HSE06 hybrid DFT run on TiGaN2 (P4/mmm) (remark: doubtful: it includes the strain energy of another functional's geometry) finished: E_mix (ref. GaN and TiN, both Fm-3m) = 170.0 meV/atom